Simulation summary

Compound & Symmetry & Theory & Calculated smallest valence-to-conduction band separation at the same k-point [eV] \\
\hline
In2Te4S & P-1 & HSE06 & 1.55 \\